Mg₅Cu₃ (No. 65) by r²SCAN → unit cell volume 266.3 Å³, number of atoms in the cell 16